DFT results

At the DFT (r2SCAN) level, SrCuAlGe2 (space group I-4m2) shows a ħω_p of 3.39 eV, a Fermi-surface rms average of v_F of 5.34 ×10⁵ m/s, a resistivity–mean free path product (ρλ) of 25.3 ×10⁻¹⁶ Ω m², a min. plasma freq. of 3.04 eV, a maximum plasma energy ħω_p of 3.56 eV and a ρλ product along the best axis of 24.2 ×10⁻¹⁶ Ω m².

At the DFT (r2SCAN) level, BiPd4Ca2Sb3 (space group P-4m2) shows a ħω_p of 4.01 eV, a Fermi-surface rms average of v_F of 6.30 ×10⁵ m/s, a resistivity–mean free path product (ρλ) of 19.9 ×10⁻¹⁶ Ω m², a min. plasma freq. of 3.67 eV, a maximum plasma energy ħω_p of 4.18 eV and a ρλ product along the best axis of 18.1 ×10⁻¹⁶ Ω m².

According to DFT (r2SCAN), ThSiS (space group I4/mmm) has a ħω_p of 3.31 eV, a Fermi-surface rms average of v_F of 7.33 ×10⁵ m/s, a resistivity–mean free path product (ρλ) of 36.3 ×10⁻¹⁶ Ω m², a min. plasma freq. of 1.02 eV, a maximum plasma energy ħω_p of 3.99 eV and a ρλ product along the best axis of 25.4 ×10⁻¹⁶ Ω m².

At the DFT (r2SCAN) level, Ca2Rh3Al9 (space group C2/c) shows a ħω_p of 3.26 eV, a Fermi-surface rms average of v_F of 4.21 ×10⁵ m/s, a resistivity–mean free path product (ρλ) of 21.1 ×10⁻¹⁶ Ω m², a min. plasma freq. of 2.07 eV, a maximum plasma energy ħω_p of 3.83 eV and a ρλ product along the best axis of 16.2 ×10⁻¹⁶ Ω m².

At the DFT (r2SCAN) level, Al3Ag4 (space group Cm) shows a ħω_p of 6.30 eV, a Fermi-surface rms average of v_F of 8.91 ×10⁵ m/s, a resistivity–mean free path product (ρλ) of 12.1 ×10⁻¹⁶ Ω m², a min. plasma freq. of 5.49 eV, a maximum plasma energy ħω_p of 6.67 eV and a ρλ product along the best axis of 10.7 ×10⁻¹⁶ Ω m².

At the DFT (r2SCAN) level, BiZrHfP (space group P63mc) shows a ħω_p of 2.42 eV, a Fermi-surface rms average of v_F of 4.47 ×10⁵ m/s, a resistivity–mean free path product (ρλ) of 41.9 ×10⁻¹⁶ Ω m², a min. plasma freq. of 2.29 eV, a maximum plasma energy ħω_p of 2.48 eV and a ρλ product along the best axis of 39.5 ×10⁻¹⁶ Ω m².

According to DFT (r2SCAN), Ga5Pd2La (space group Immm) has a ħω_p of 5.01 eV, a Fermi-surface rms average of v_F of 7.86 ×10⁵ m/s, a resistivity–mean free path product (ρλ) of 16.1 ×10⁻¹⁶ Ω m², a min. plasma freq. of 4.28 eV, a maximum plasma energy ħω_p of 5.45 eV and a ρλ product along the best axis of 14.3 ×10⁻¹⁶ Ω m².

According to DFT (r2SCAN), Zr2AlC (space group R-3m) has a ħω_p of 4.03 eV, a Fermi-surface rms average of v_F of 6.14 ×10⁵ m/s, a resistivity–mean free path product (ρλ) of 18.8 ×10⁻¹⁶ Ω m², a min. plasma freq. of 2.36 eV, a maximum plasma energy ħω_p of 4.64 eV and a ρλ product along the best axis of 14.1 ×10⁻¹⁶ Ω m².